formula & symmetry & theory & ΔHf [eV atom⁻¹] \\
\hline
ZrSiNbN3 & P3m1 & vdW-DF3-opt1 & -1.13 \\
AlZnPt & Cmcm & DFT (r2SCAN) & -0.69 \\
SnSr4N4 & P-1 & DFT (r2SCAN) & -0.69 \\
Th3CeN4 & Cmmm & DFT (r2SCAN) & -1.74 \\